Calculated properties

r²SCAN gives MgZn3Sn4As8 in P1, triclinic a conventional cell volume of 414.0 Å³ and a number of formula units Z of 1.